Calculated properties

Compound; Space group; Theory; Result
MgHgS2; R-3m, no. 166; vdW-DF-C09; "unit cell volume (hexagonal axes, 12 atoms) 282.6 Å³; volume per atom 23.55 Å³"
CsPbI2Br; Pnma; vdW-DF2; "unit cell volume 982.0 Å³; number of formula units Z 4"